Computed values

46.2Al$_{2}$O$_{3}$·48.5ZrO$_{2}$·5.3Nb$_{2}$O$_{5}$ glass; DFT-r2SCAN (remark: a learned potential made the glass); static dielectric constant: 14.278
Al$_{2}$O$_{3}$ with a crystalline TiAlN$_{2}$ overlayer, with 2 interfacial O atoms per nm²; r2SCAN with HSE06 band edges (remark: a learned potential made the glass; doubtful); p-type Schottky barrier: 4.391 eV
MnP$_{3}$O$_{9}$ (space group Cc); r2SCAN+U; ρ$_{calc}$: 3.05 g cm⁻³; E$_{compound}$ − E$_{competing}$ phases: -27 meV atom⁻¹
Sr$_{6}$Ni$_{5}$O$_{15}$ (space group R32), at 300 K; r2SCAN+U; frequency ω at which the normalized cumulative κ$_{L}$ of 100 nm grains reaches 50%: 60 cm^-1; frequency ω at which the normalized cumulative κ$_{L}$ of 100 nm grains reaches 90%: 316 cm^-1